DFT results

LaSbS2F2 [Pmn21]
functional: rVV10
cell volume V (Z = 2): 237.1 Å³

RbO$_6$ [C2/c]
functional: r2SCAN meta-GGA
cell volume V: 428.1 Å³
number of atoms in the cell: 28

CdBa$_2$O$_3$ [C2/c]
functional: r2SCAN meta-GGA
cell volume V: 921.7 Å³
number of formula units Z: 8

TaWTi2Si4 [Pmm2]
functional: DFT (PBEsol)
cell volume V (Z = 1): 118.7 Å³

Th$_2$YC$_6$ [C2/c]
functional: DFT (PBEsol)
cell volume V: 527.0 Å³
number of atoms in the cell: 36
volume per atom: 14.64 Å³

WSeS [P-6]
functional: r2SCAN+rVV10
cell volume V (Z = 14): 847.1 Å³

Sc3In2GaN6 [C2/m]
functional: MACE-MPA-0+D3(BJ) (machine-learned potential)
cell volume V (24 atoms): 275.1 Å³

Pt$_4$Ge [Cmmm]
functional: DFT (PBEsol)
cell volume V (Z = 2): 158.7 Å³

MgLi$_2$I$_4$ [C2/m]
functional: LC-ωPBE
cell volume V: 455.4 Å³
number of atoms in the cell: 14

Be$_3$Zr$_3$Si$_2$B [Cmcm]
functional: r2SCAN meta-GGA
cell volume V (Z = 4): 490.3 Å³

WTi$_3$C$_2$As$_2$ [P3m1]
functional: r2SCAN meta-GGA
cell volume V: 105.5 Å³
number of formula units Z: 1

RbBO2 [R-3c]
functional: PET-OMATPES (a learned potential that was trained on r2SCAN), at its own relaxed structure and not DFT's
cell volume V (hexagonal axes, 72 atoms): 1158 Å³

W$_2$NbSe$_4$Te$_2$ [P3m1]
functional: r2SCAN+rVV10
cell volume V: 209.8 Å³
number of atoms in the cell: 9
volume per atom: 23.32 Å³

AuIn2 [Fm-3m]
functional: rSCAN
cell volume V: 286.4 Å³
number of atoms in the cell: 12

ThRuP [P-6m2]
functional: r2SCAN+rVV10
cell volume V: 58.86 Å³
number of formula units Z: 1
volume per atom: 19.62 Å³

NiAg [P-6m2]
functional: EAM (force field)
cell volume V (2 atoms): 29.08 Å³